PBEsol gives cubic K₂PtF₆ (space group #225) a cell volume (36 atoms) of 567.1 Å³. PET-MAD-S 1.6 (machine-learned potential) gives orthorhombic La₂PtAu (space group #38) a unit cell volume (8 atoms) of 210.3 Å³ and a volume per atom of 26.29 Å³. r²SCAN gives rhombohedral Ti₅CN₃ (space group #160) a volume of the unit cell (hexagonal axes) of 287.6 Å³, a number of formula units Z of 3 and a volume per atom of 10.65 Å³. r2SCAN+D4 gives tetragonal Li₂RbPSe₄ (space group #121) a volume of the unit cell (16 atoms) of 409.8 Å³.